Calculated properties

nickel beryllium silicide (Ni3BeSi4) in R3m by r²SCAN => total magnetic moment 0.00 μB per formula unit
CdSnP2 in P-4m2 by HSE06 => magnetic moment per formula unit 0.00 μB
MnAl2I6Br2 in C2/m by r2SCAN+U+rVV10 => magnetic moment 0.00 μB/formula unit
barium platinate (BaPtO3) in P63/mmc by vdW-DF3-opt2 => total spin moment per formula unit 0.00 μB
lithium beryllium arsenide (LiBeAs) in P4/nmm by rev-vdW-DF2 => total magnetic moment per formula unit 0.00 μB
ScZr3TaC5 in R3m by r²SCAN => magnetic moment 0.00 μB per formula unit
nickel tin fluoride (NiSnF6) in R-3 by LDA+U (remark: other calculations of this phase find no net moment) => total spin moment per formula unit 2.0 μB
Si2O3(SO4) in Cm by r2SCAN0 => total magnetic moment 0.00 μB/formula unit